DFT results

* In₄Se₃S (P1): r²SCAN+D3(BJ) mean interatomic distance between sulfur and its 3 nearest neighbouring atoms 2.567 Å